Within HSE06, LaNi2Pt2Ga6 in Amm2 is found to have a unit cell volume (Z = 2) of 355.2 Å³ and a volume per atom of 16.15 Å³.
Sn4N in Cmce was studied in MACE-MPA-0 (machine-learned potential), where its cell volume (20 atoms) equals 465.3 Å³.